First-principles data

| Formula | Symmetry | Case | Method | me* [m0] |
|---|---|---|---|---|
| C₂H₈N₆NiS₂ | No. 14 | under 1 GPa pressure | rVV10 | 2.53 |